{"formula": "ZnRh₂Y₂", "sg": "Immm", "xc": "r2SCAN", "elastic tensor component C11 [GPa]": 166, "elastic tensor component C12 [GPa]": 103, "elastic tensor component C13 [GPa]": 86.0, "elastic tensor component C22 [GPa]": 188, "elastic tensor component C23 [GPa]": 55.2, "elastic tensor component C33 [GPa]": 176}